r2SCAN+rVV10 with HSE06 band edges gives the Cu₂O(110)/Cu₂CdGeTe₄(110) heterointerface a conduction offset (film less substrate) of 0.95 eV.